Simulation summary

When unstrained CaSiO3 (cubic perovskite, Pm-3m) is measured, the density is 4.2 g/cm³ (298 K). cubic CaSiO3 perovskite (+1% uniaxial strain along [001]) was studied in r2SCAN meta-GGA, where its density ρ equals 4.219 g cm⁻³, its nearest-neighbor distance averaged over all atoms equals 1.932 Å, its minimum distance from Ca to its nearest neighbors equals 2.518 Å, its longest Ca–X distance (X = first-shell neighbor) equals 2.534 Å and its mean lateral strain ε_lat equals -0.297 %.
As measured, VO(OH)2 (duttonite, C2/c) has a density of 3.24 g/cm³ (calculated from X-ray cell). Within r²SCAN+U, VO2·H2O (C2/c) is found to have a density ρ of 2.52 g cm⁻³ and a decomposition energy (negative if stable) of 55 meV/atom.
In the lab, unstrained TlCl (NaCl structure, Fm-3m) shows a density of 6.37 g/cm³. Within DFT (PBEsol), rock-salt TlCl (Fm-3m) (-1% biaxial strain in the (110) plane) is found to have a density ρ of 6.339 g cm⁻³, a nearest-neighbor distance averaged over all atoms of 3.133 Å, a minimum distance from Tl to its nearest neighbors of 3.133 Å, a longest Tl–X distance (X = first-shell neighbor) of 3.167 Å and an out-of-plane strain ε⊥ for the (110) orientation of 1.098 %.
Within r2SCAN meta-GGA, TcN (P4/mbm) is found to have a density ρ of 8.53 g cm⁻³, a cohesive energy per atom of 5.63 eV/atom and a density of states at the Fermi level of 0.551 per eV per atom.
Within r2SCAN meta-GGA, Hf4CN2 (C2/m) is found to have a density ρ of 13.19 g cm⁻³, a decomposition energy (negative if stable) of 102 meV/atom, a cohesive energy per atom of 7.47 eV/atom and a density of states at the Fermi level of 0.25 per eV per atom.
RbSc9Zr4O2 (P-6m2) was studied in r2SCAN meta-GGA, where its density ρ equals 4.18 g cm⁻³, its decomposition energy (negative if stable) equals 109 meV/atom, its cohesive energy per atom equals 4.79 eV/atom and its density of states at the Fermi level equals 0.64 per eV per atom.
Within r²SCAN+rVV10, a-La-Hf-O-N (cation ratio La:Hf = 59:41, N/(N+O) = 0.28) (remark: a learned potential made the glass) is found to have a density ρ of 7.54 g cm⁻³.
Within r2SCAN meta-GGA, NdMnSi (P4/nmm) is found to have a density ρ of 6.00 g cm⁻³ and a decomposition energy (negative if stable) of -57 meV/atom.
amorphous zirconium hafnium titanium oxide (Zr0.76Hf0.12Ti0.12O2) was studied in r²SCAN+rVV10 (remark: a learned potential made the glass), where its density ρ equals 5.84 g cm⁻³.
Within r²SCAN+rVV10, In4SeS3 (Pmn21) is found to have a density ρ of 4.36 g cm⁻³, a decomposition energy (negative if stable) of 143 meV/atom and a cohesive energy per atom of 3.36 eV/atom.
Mg2Ag6Zn3 (C2/m) was studied in r2SCAN meta-GGA, where its density ρ equals 7.96 g cm⁻³.
Li7O2 (I4/mmm) was studied in r2SCAN meta-GGA, where its density ρ equals 1.01 g cm⁻³, its decomposition energy (negative if stable) equals 136 meV/atom, its cohesive energy per atom equals 3.04 eV/atom and its density of states at the Fermi level equals 0.16 per eV per atom.
Within r2SCAN meta-GGA, NaLiCuOF2 (P1) is found to have a density ρ of 3.92 g cm⁻³, a decomposition energy (negative if stable) of 54 meV/atom and a cohesive energy per atom of 4.10 eV/atom.
NdCuTe2 (P21/c) was studied in r²SCAN+rVV10, where its density ρ equals 7.13 g cm⁻³ and its decomposition energy (negative if stable) equals 35 meV/atom.
Within r2SCAN meta-GGA, Zn2ZrMo4N8 (P2/m) is found to have a density ρ of 7.57 g cm⁻³, a decomposition energy (negative if stable) of -20 meV/atom, a cohesive energy per atom of 5.35 eV/atom and a density of states at the Fermi level of 0.03 per eV per atom.
Within r²SCAN+rVV10, Ga2TiS5 (P21/m) is found to have a density ρ of 3.45 g cm⁻³, a decomposition energy (negative if stable) of 48 meV/atom and a cohesive energy per atom of 4.33 eV/atom.